First-principles data

| Compound | Space group | Case | Functional | Result |
|---|---|---|---|---|
| kieserite (MgSO4·H2O) | - | substitutional copper impurity at the magnesium site | HSE06 | (+/0) charge transition level above the VBM 0.32 eV; (+/0) charge transition level below the CBM 7.35 eV; (0/-) charge transition level above the VBM 4.38 eV; (0/-) charge transition level below the CBM 3.29 eV |
| Cu1 In1 Lu1 | P-62m | - | r2SCAN | R at λ = 450 nm 51 %; R at λ = 550 nm 56 %; R at λ = 633 nm 58 %; R at λ = 650 nm 59 % |
| Ba1 Na1 O7 Sc1 Si2 | P21/m | - | r2SCAN | b-axis hole mass mh,b 1.8 m₀; hole mass mh at 9 degrees from [101] 3.5 m₀; hole mass mh at 6 degrees from [10−1] 5.1 m₀ |
| Mg8 Sc2 Y1 | C2/m | - | r2SCAN | electric field gradient Vzz at Y -3.10 ×10²¹ V/m²; asymmetry parameter of the electric field gradient at Y 0.75; electric field gradient Vzz at Sc 0.42 ×10²¹ V/m²; asymmetry parameter of the electric field gradient at Sc 0.72; Sc quadrupolar coupling magnitude 2.23 MHz; Sc NQR frequency ν_NQR (highest line) 0.452 MHz |